First-principles data

crystal; symmetry; method; result
orthorhombic Ti₃Sn₇O₂₀; Cmmm; DFT-r2SCAN; "volume of the conventional unit cell 696.0 Å³; number of formula units Z 2"
tetragonal ZrNbO₄; P-4m2; vdW-DF-cx; "volume of the conventional unit cell 65.03 Å³; number of atoms in the cell 6; volume per atom 10.84 Å³"